Computed values

rhombohedral Ca1 Sb2 Te4 [R3̄m, no. 166] by HSE06 + spin-orbit coupling → undoped conductivity over relaxation time (a, 300 K) 3.7e-05 ×10¹⁸ per Ω m s, undoped conductivity over relaxation time (a, 600 K) 0.019 ×10¹⁸ per Ω m s, undoped conductivity over relaxation time (a, 900 K) 0.19 ×10¹⁸ per Ω m s, undoped conductivity over relaxation time (c, 300 K) 8.3e-06 ×10¹⁸ per Ω m s, undoped conductivity over relaxation time (c, 600 K) 0.0036 ×10¹⁸ per Ω m s, undoped conductivity over relaxation time (c, 900 K) 0.034 ×10¹⁸ per Ω m s
cubic Al1 As8 Ga7 [F4̄3m, no. 216] by HSE06 + spin-orbit coupling → undoped conductivity over relaxation time (900 K) 0.00065 ×10¹⁸ per Ω m s
α-RuP4 [P21/c] by r2SCAN + spin-orbit coupling (remark: The undoped crystal's own electrons and holes change the coefficient by 10 μV/K or more up to 10¹⁹ per cm³ at 900 K, and the second set's often at heavier doping and lower temperature too. Those values hang on the gap, and on giving electrons and holes the same relaxation time. r2SCAN usually makes a gap too narrow. HSE06 gives these bands a gap of 1.49 eV) → undoped conductivity over relaxation time (best conducting, 600 K) 0.0029 ×10¹⁸ per Ω m s, undoped conductivity over relaxation time (best conducting, 900 K) 0.11 ×10¹⁸ per Ω m s, undoped conductivity over relaxation time (second, 600 K) 0.0024 ×10¹⁸ per Ω m s, undoped conductivity over relaxation time (second, 900 K) 0.092 ×10¹⁸ per Ω m s, undoped conductivity over relaxation time (third, 600 K) 0.0015 ×10¹⁸ per Ω m s, undoped conductivity over relaxation time (third, 900 K) 0.060 ×10¹⁸ per Ω m s
SrAlGeF [P4/nmm] by r2SCAN + spin-orbit coupling (remark: The undoped crystal's own electrons and holes change the coefficient by 10 μV/K or more up to 10²⁰ per cm³ at 300 K, up to 10²⁰ at 600 K and up to 10²¹ at 900 K, and the second set's often at heavier doping and lower temperature too. Those values hang on the overlap, and on giving electrons and holes the same relaxation time. r2SCAN can close a real gap. HSE06 gives these bands no gap) → undoped conductivity over relaxation time (300 K) 15 ×10¹⁸ per Ω m s, undoped conductivity over relaxation time (600 K) 21 ×10¹⁸ per Ω m s, undoped conductivity over relaxation time (900 K) 27 ×10¹⁸ per Ω m s
tetragonal Cd2 Hg2 Te5 Zn1 [I4̄m2, no. 119] by HSE06 + spin-orbit coupling → undoped conductivity over relaxation time (a, 300 K) 7.4e-06 ×10¹⁸ per Ω m s, undoped conductivity over relaxation time (a, 600 K) 0.0077 ×10¹⁸ per Ω m s, undoped conductivity over relaxation time (a, 900 K) 0.099 ×10¹⁸ per Ω m s, undoped conductivity over relaxation time (c, 300 K) 6.5e-06 ×10¹⁸ per Ω m s, undoped conductivity over relaxation time (c, 600 K) 0.0068 ×10¹⁸ per Ω m s, undoped conductivity over relaxation time (c, 900 K) 0.085 ×10¹⁸ per Ω m s
trigonal Bi2 Ge2 S5 [P3̄m1, no. 164] by HSE06 + spin-orbit coupling → undoped conductivity over relaxation time (300 K) 1.4e-05 ×10¹⁸ per Ω m s, undoped conductivity over relaxation time (600 K) 0.016 ×10¹⁸ per Ω m s, undoped conductivity over relaxation time (900 K) 0.20 ×10¹⁸ per Ω m s
monoclinic Cu1 Ga1 Se3 Zn1 [Cm, no. 8] by r2SCAN + spin-orbit coupling (remark: The undoped crystal's own electrons and holes change the coefficient by 10 μV/K or more up to 10¹⁸ per cm³ at 600 K and up to 10¹⁹ at 900 K, and the second set's often at heavier doping and lower temperature too. Those values, of which some even have their sign reversed, hang on the gap, and on giving electrons and holes the same relaxation time. r2SCAN usually makes a gap too narrow. HSE06 gives these bands a gap of 1.17 eV) → undoped conductivity over relaxation time (third, 300 K) 0.00042 ×10¹⁸ per Ω m s, undoped conductivity over relaxation time (third, 600 K) 0.065 ×10¹⁸ per Ω m s, undoped conductivity over relaxation time (third, 900 K) 0.40 ×10¹⁸ per Ω m s